Computed values

Compound	Space group	Method	Bulk modulus [GPa]	experiment
hcp Cd	P63/mmc	r2SCAN	48	bulk modulus = 46.7 GPa (300 K)
Y₂GaSnGe	Pmmn	r2SCAN	74	-
CaLaCrMoO₆	Pc	r²SCAN+U	186	-
Bi₃Pt₃O₁₁	Pn3̄	r2SCAN	161	-
α-SrGe(PO₄)₂	-	r2SCAN	86	-
LaRuSi₃	Cmmm	r2SCAN	113	-
Cu2Al2SeTe3	C2	PET-MAD-S 1.6 (machine-learned potential)	55	-
Heusler Cu₂HfAl	Fm3̄m	r2SCAN	149	-
Bi₄Sb₂Se₄Te₅	Cm	rVV10	34	-
Cu₂Ge₃O₈	C2/m	r2SCAN	164	-
CaTi₂O₄	I4₁/a	r²SCAN+U	147	-
Al₂BiAs	I4̄2d	r2SCAN	58	-
CaCrFeP₂	I4̄m2	r2SCAN	60	-
KSnAs	P6₃mc	r²SCAN+rVV10	31	-
LaRuRhGa₂	I4̄m2	r2SCAN	114	-
Sc₆C₂OS₃	C2/m	r2SCAN	134	-
CsPd₂Sb	P6₃/mmc	r²SCAN+rVV10	44	-
SrZn2N2	P-3m1	r2SCAN	122	-
Ti₄Ge₃Si	P2₁/m	r2SCAN	141	-
Na₂SiP₂	Ibam	r2SCAN	35	-
AlAsO₄	P3₂21	r2SCAN	34	bulk modulus = 36 GPa (trigonal)
NbMoGe₂Si₂	Amm2	PBEsol	183	-
YHf₂Ta₆N₁₀	Pm	r2SCAN	258	-
NiAuZn	Cm	r2SCAN	158	-